Computed values

r²SCAN predicts that AuV8Ta3 in P3m1, No. 156 has a bulk resistivity times mean free path along the axis where the product is largest of 67.2 ×10⁻¹⁶ Ω m².
r²SCAN predicts that Pt5La3Si in Imma, No. 74 has a bulk resistivity times mean free path along the axis where the product is largest of 33.2 ×10⁻¹⁶ Ω m².
r²SCAN predicts that AlIn in P21/m, No. 11 has a bulk resistivity times mean free path along the axis where the product is largest of 7.93 ×10⁻¹⁶ Ω m².
r²SCAN predicts that Zn2Pd2Zr in C2/m, No. 12 has a bulk resistivity times mean free path along the axis where the product is largest of 19.6 ×10⁻¹⁶ Ω m².
r²SCAN predicts that La12Si5Bi in Immm, No. 71 has a bulk resistivity times mean free path along the axis where the product is largest of 57.3 ×10⁻¹⁶ Ω m² and a current spin polarization of 6 %.
r2SCAN+rVV10 predicts that ZrPdSrTe3 in P21/m, No. 11 has a bulk resistivity times mean free path along the axis where the product is largest of 450 ×10⁻¹⁶ Ω m².
r²SCAN gives AgPd2Ta in P4/mmm, No. 123 a bulk resistivity times mean free path along the axis where the product is largest of 11.8 ×10⁻¹⁶ Ω m².
r²SCAN gives BaZn3Al2 in Cmcm a bulk resistivity times mean free path along the axis where the product is largest of 31.4 ×10⁻¹⁶ Ω m².